DFT results

When MgNbPd4 in C2/m is calculated with r²SCAN (remark: metallic, and in good metals electrons carry most of the heat), the Pugh's ratio B/G is 2.87, the longitudinal elastic wave velocity (vl) is 4.94 km/s, the speed of sound (transverse waves) is 2.41 km/s, the average acoustic velocity is 2.71 km/s, the Debye temperature θD is 323 K and the κph,min is 0.87 W m⁻¹ K⁻¹.

We ran r²SCAN on LiOsO3 in R-3c and found that its Pugh's ratio B/G is 1.87, its longitudinal elastic wave velocity (vl) is 6.25 km/s, its speed of sound (transverse waves) is 3.49 km/s, its average acoustic velocity is 3.89 km/s, its Debye temperature θD is 540 K and its κph,min is 1.6 W m⁻¹ K⁻¹.

When Li4NCl in R-3m is calculated with r²SCAN, the Pugh's ratio B/G is 1.30, the longitudinal elastic wave velocity (vl) is 7.12 km/s, the speed of sound (transverse waves) is 4.39 km/s, the average acoustic velocity is 4.84 km/s, the Debye temperature θD is 622 K and the κph,min is 1.6 W m⁻¹ K⁻¹.

We ran r²SCAN on Ti3SnO8 in P2 and found that its Pugh's ratio B/G is 2.36, its longitudinal elastic wave velocity (vl) is 8.19 km/s, its speed of sound (transverse waves) is 4.26 km/s, its average acoustic velocity is 4.77 km/s, its Debye temperature θD is 646 K and its κph,min is 1.9 W m⁻¹ K⁻¹.

When Ba3FeN3 in P63/m is calculated with r²SCAN, the Pugh's ratio B/G is 1.82, the longitudinal elastic wave velocity (vl) is 3.50 km/s, the speed of sound (transverse waves) is 1.97 km/s, the average acoustic velocity is 2.19 km/s, the Debye temperature θD is 231 K and the κph,min is 0.52 W m⁻¹ K⁻¹.

When Hf2MoZn in P4/mmm is calculated with r²SCAN (remark: metallic, and in good metals electrons carry most of the heat), the Pugh's ratio B/G is 2.45, the longitudinal elastic wave velocity (vl) is 4.31 km/s, the speed of sound (transverse waves) is 2.21 km/s, the average acoustic velocity is 2.48 km/s, the Debye temperature θD is 282 K and the κph,min is 0.71 W m⁻¹ K⁻¹.

We ran r²SCAN on Y6SeO12 in R-3 and found that its Pugh's ratio B/G is 2.10, its longitudinal elastic wave velocity (vl) is 6.91 km/s, its speed of sound (transverse waves) is 3.73 km/s, its average acoustic velocity is 4.16 km/s, its Debye temperature θD is 525 K and its κph,min is 1.4 W m⁻¹ K⁻¹.

When Hf5TaRu6 in Immm is calculated with r²SCAN (remark: metallic, and in good metals electrons carry most of the heat), the Pugh's ratio B/G is 2.11, the longitudinal elastic wave velocity (vl) is 5.05 km/s, the speed of sound (transverse waves) is 2.72 km/s, the average acoustic velocity is 3.04 km/s, the Debye temperature θD is 354 K and the κph,min is 0.90 W m⁻¹ K⁻¹.

We ran r²SCAN on ScZrIr2 in P4/mmm (remark: metallic, and in good metals electrons carry most of the heat) and found that its Pugh's ratio B/G is 2.57, its longitudinal elastic wave velocity (vl) is 4.70 km/s, its speed of sound (transverse waves) is 2.38 km/s, its average acoustic velocity is 2.67 km/s, its Debye temperature θD is 308 K and its κph,min is 0.79 W m⁻¹ K⁻¹.

When AgAu7Ga2 in I4/mmm is calculated with r²SCAN (remark: metallic, and in good metals electrons carry most of the heat), the Pugh's ratio B/G is 10.4, the longitudinal elastic wave velocity (vl) is 3.04 km/s, the speed of sound (transverse waves) is 0.89 km/s, the average acoustic velocity is 1.01 km/s, the Debye temperature θD is 114 K and the κph,min is 0.39 W m⁻¹ K⁻¹.

When SmNiGe2 in Cmcm is calculated with r²SCAN (remark: metallic, and in good metals electrons carry most of the heat), the Pugh's ratio B/G is 2.07, the longitudinal elastic wave velocity (vl) is 4.68 km/s, the speed of sound (transverse waves) is 2.54 km/s, the average acoustic velocity is 2.83 km/s, the Debye temperature θD is 321 K and the κph,min is 0.79 W m⁻¹ K⁻¹.

We ran r2SCAN+rVV10 on Cu3TeS in P21/m (remark: metallic, and in good metals electrons carry most of the heat) and found that its Pugh's ratio B/G is 3.34, its longitudinal elastic wave velocity (vl) is 3.43 km/s, its speed of sound (transverse waves) is 1.59 km/s, its average acoustic velocity is 1.79 km/s, its Debye temperature θD is 203 K and its κph,min is 0.53 W m⁻¹ K⁻¹.